trigonal InGeTe₃ in P3̄1m | r2SCAN+rVV10 | conventional cell volume 319.0 Å³ | number of formula units Z 2